DFT results

Ga$_3$NPSb (P3m1), [0001], [11-20] shear strain component = +0.75% / DFT-PBEsol / lowest zone-centre optic mode frequency (negative when imaginary) 44.46 cm-1
CdZn4Se4Te (R3m), +1.6% biaxial strain in the (11-20) plane, other dimensions held / DFT-PBEsol / lowest zone-centre optic mode frequency (negative when imaginary) 26.81 cm-1
RhPt$_2$Sn (P4/mmm), under uniaxial strain of +1.2% in the [110] direction / DFT-PBEsol / lowest zone-centre optic mode frequency (negative when imaginary) 100.2 cm-1
Si$_4$Ge$_3$Sn (Cm) / DFT (r2SCAN) / lowest zone-centre optic mode frequency (negative when imaginary) 38.76 cm-1
ScNi2In (Fm-3m) / PET-OMat-S (machine-learned potential) / lowest zone-centre optic mode frequency (negative when imaginary) 112.4 cm-1
Ta$_4$Cr (I4/m) / PET-OMat-S (machine-learned potential) / lowest zone-centre optic mode frequency (negative when imaginary) 97.89 cm-1
Sr2Au3Ge (R-3m), +0.75% biaxial strain in the (0001) plane / DFT (r2SCAN) / lowest zone-centre optic mode frequency (negative when imaginary) 33.43 cm-1
GeSi$_2$ (I4$_1$/amd) / DFT (r2SCAN) / lowest zone-centre optic mode frequency (negative when imaginary) 105.4 cm-1 / isotropic average of the lattice thermal conductivity tensor at 300 K 71.29 W/(m·K) / κ$_L$ perpendicular to c at 300 K 81.83 W/(m·K)
Mn$_2$Fe$_2$HfZrSi$_4$ (C222), [010], [001] shear strain component = +1.8% / SevenNet-0 (machine-learned potential) (remark: doubtful: it relaxed to a cell whose proportions differ from the given one's by over 8%) / lowest zone-centre optic mode frequency (negative when imaginary) 64.42 cm-1
Y6InSnC2 (Fm-3m) / hybrid DFT (HSE06) / lowest zone-centre optic mode frequency (negative when imaginary) 63.03 cm-1
Cr$_2$InGaO$_6$ (Pm), using the Mo$_2$InGaO$_6$ cell parameters / DFT-PBEsol (remark: doubtful: the cells may differ in a second way, such as a distortion that only some of them made, so their differences needn't come from the stated change) / lowest zone-centre optic mode frequency (negative when imaginary) 78.79 cm-1
Rb2CsRhF6 (Fm-3m) / optB88-vdW / lowest zone-centre optic mode frequency (negative when imaginary) -112.5 cm-1
B20 RuSi, under uniaxial strain of +1.5% in the [001] direction / DFT-PBEsol / lowest zone-centre optic mode frequency (negative when imaginary) 162.5 cm-1
In$_2$AlNAs$_2$ (P3m1) / DFT (r2SCAN) / lowest zone-centre optic mode frequency (negative when imaginary) 39.71 cm-1
hcp Hf (P63/mmc), +1% biaxial strain in the (10-10) plane, other dimensions held / DFT (r2SCAN) / lowest zone-centre optic mode frequency (negative when imaginary) 83.76 cm-1 / λ 0.388 / electronic mean free path at T = 300 K 5.333 nm; vs observed: unstrained Hf (P63/mmc): electron–phonon coupling constant = 0.34 (by McMillan's formula, from Tc and Debye temperature, mu* = 0.13)
C$_8$H$_7$NO$_2$ (P2$_1$), P = 0.5 GPa / r2SCAN+D3(BJ) / lowest zone-centre optic mode frequency (negative when imaginary) 48.51 cm-1
Sn2Zn2Se3Te (Cm) / DFT-PBEsol / lowest zone-centre optic mode frequency (negative when imaginary) 37.75 cm-1
SnSi$_7$ (Cm), +1.6% biaxial strain parallel to (001) / GFN1-xTB (tight binding) / lowest zone-centre optic mode frequency (negative when imaginary) 60.19 cm-1
Eu3Mg2Cu2P4 (P-3m1) / DFT-PBEsol / lowest zone-centre optic mode frequency (negative when imaginary) 60.01 cm-1
CaVZnF$_6$ (P312), using the SrVZnF$_6$ cell parameters / hybrid DFT (HSE06) / lowest zone-centre optic mode frequency (negative when imaginary) 132.7 cm-1
ZrCoAs (F-43m), +2.4% biaxial strain in the (001) plane / hybrid DFT (HSE06) / lowest zone-centre optic mode frequency (negative when imaginary) 202.4 cm-1
CuO (F-43m), +1.2% uniaxial strain along [110] / DFT-PBEsol / lowest zone-centre optic mode frequency (negative when imaginary) 322.4 cm-1
Au$_2$AgZn (P4/mmm), P = 6 GPa / PET-OMat-S (machine-learned potential) / lowest zone-centre optic mode frequency (negative when imaginary) 65.84 cm-1
Na2ClBr (P4/mmm) / DFT-PBEsol / lowest zone-centre optic mode frequency (negative when imaginary) 63.68 cm-1 / mean electronic dielectric constant ε$_∞$ 2.748 / n$_{avg}$ (long-wavelength limit, mean over directions) 1.658 / optical anisotropy Δn (n$_e$ − n$_o$) -0.004